- orthorhombic Cu4Zr6ScY (Pmm2): MACE-MPA-0 (machine-learned potential) conventional cell volume 241.9 Å³, number of atoms in the cell 12, volume per atom 20.16 Å³
- tetragonal ZnHgMg2Se4 (I-42m): r2SCAN+rVV10 unit cell volume (16 atoms) 411.7 Å³